Calculated properties

Formula & Symmetry & Case & Theory & Remark & Result & experiment \\
\hline
Bi₂MgO₄ & C2/m, monoclinic & Bi vacancy (V_Bi) & HSE & - & (3+/2+) thermodynamic transition level above the valence band edge 0.36 eV; (3+/2+) thermodynamic transition level below the conduction band edge 2.87 eV; (2+/+) thermodynamic transition level above the valence band edge 0.60 eV; (2+/+) thermodynamic transition level below the conduction band edge 2.63 eV; (+/0) thermodynamic transition level above the valence band edge 1.02 eV; (+/0) thermodynamic transition level below the conduction band edge 2.20 eV & - \\
ScTi5N4 & C2/m & - & r²SCAN & - & reflectance at 450 nm 44 %; reflectance at 550 nm 49 %; reflectance at 633 nm 54 %; reflectance at 650 nm 54 % & - \\
Sr₂CaBi₂ & P3̄m1, trigonal & - & r2SCAN+rVV10 & - & in-plane (ab) hole effective mass 1.6 m_0; m*h,∥c 0.11 m_0 & - \\
LiCa2IO6 & P21/c & - & r²SCAN & - & V/N 12 A^3/atom & - \\
TiCr₅ & C2/m, monoclinic & - & BLYP & - & V/N 13 A^3/atom & - \\
TiNiPtZn & I-4m2 & - & r²SCAN & metallic, and in good metals electrons carry most of the heat & B/G 2.92; longitudinal acoustic velocity 5.01 km/s; speed of sound (transverse waves) 2.43 km/s; mean sound velocity vm 2.73 km/s; Debye temperature θD 341 K; glass limit of κ_lat 0.97 W/mK & - \\
(101̄0)-oriented LiGaSi₅As₆ surface & P31m, trigonal & - & r²SCAN & - & surface formation energy 1.1 J/m2 & - \\
TiO₂(101) [I4₁/amd]/tetragonal CuGaS₂(110) stack & - & - & r2SCAN+rVV10 & - & work of separation 0.943 J/m2; minimum interfacial distance 1.89 Å; dipole potential step across the interface -0.157 eV & - \\
Co₄HfGa₃ & Im3̄m, cubic & - & MACE-MPA-0 (machine-learned potential) & - & V/N 13 A^3/atom & - \\
thortveitite-type scandium disilicate & - & -1.2% (001) biaxial strain & GGA-PBEsol & without LO-TO splitting & top zone-centre optical mode 1145 cm-1 & - \\
Ba₂AgPuO₆ & I4/m, tetragonal & - & r²SCAN & - & magnitude of ms(Pu) with SOC 1.13 μB & - \\
PdCaF₆ & R3̄, rhombohedral & - & G0W0+BSE & - & optical gap (lowest bright exciton) 5.042 eV & - \\
CdSn₃S₃Se & R3m, rhombohedral & lattice fixed to that of CdPb₃S₃Se & r²SCAN & - & average nearest-neighbor distance 2.776 Å; ⟨d⟩ from the Sn site to its 6 NNs 2.998 Å & - \\
Cs₂MgGe₃Se₈ & P2₁2₁2₁, orthorhombic & - & r²SCAN & - & calculated smallest direct gap 1.96 eV & band gap 2.04 eV (orthorhombic) \\
Ag2MnAlTe4 & I-4 & - & r2SCAN+rVV10 & without LO-TO splitting & top zone-centre optical mode 302 cm-1 & - \\
V₂Ni₅Ir₂ & P1̄, triclinic & - & r²SCAN & - & C_abs/V of a small sphere in water (400–700 nm) 7.9 μm²/μm³; C_abs/V of a small sphere in water (700–1350 nm) 3.0 μm²/μm³ & - \\